uranium molybdenum oxide UMoO5 in Pcca | r2SCAN+U | unit cell volume (28 atoms) 390.9 Å³ | volume per atom 13.96 Å³
Mg2Zn3 intermetallic in Cmce | r²SCAN | cell volume V (20 atoms) 350.4 Å³